Simulation summary

Q: What does r²SCAN give for Sc₃HgO in Pm-3m, no. 221?
A: The states at the Fermi level is 0.44 per eV per atom.

Q: What does r²SCAN give for Ag₂Zn₅Ga₅ in C2/m, no. 12?
A: The states at the Fermi level is 0.31 per eV per atom.

Q: What does r²SCAN give for Rh₂FeAl in P4/mmm, no. 123?
A: The states at the Fermi level is 0.38 per eV per atom.

Q: What does r²SCAN give for BaRh₂In₂ in P4/nmm, no. 129?
A: The states at the Fermi level is 0.45 per eV per atom.

Q: What does r²SCAN give for Mn3Pd2Pt3 in Cmmm?
A: The states at the Fermi level is 0.48 per eV per atom.

Q: What does r²SCAN give for TbTiSi in P4/nmm, no. 129?
A: The states at the Fermi level is 0.41 per eV per atom.

Q: What does r²SCAN give for Hf2MnCo in Fm-3m?
A: The states at the Fermi level is 0.35 per eV per atom.

Q: What does r²SCAN give for ordered Ta₀.₅Nb₂.₅Ru₂ in C2/m, no. 12?
A: The states at the Fermi level is 0.69 per eV per atom.